Computed values

PBE run on Ge3TiO8 (#65) (remark: doubtful) finished: volume of the conventional unit cell (Z = 2) = 249.8 Å³
r²SCAN+rVV10 run on SnMgNaKSe4 (#112) finished: volume of the conventional unit cell = 414.9 Å³, number of formula units Z = 2